Computed values

HSE06 with spin–orbit coupling gives monoclinic Cu₂GeSTe₃Zn (Cm) a hole mass in the heaviest direction of 1.5 m_e, a hole density of states mass of 0.38 m_e and an effective density of valence states at 300 K of 6e+18 per cm³.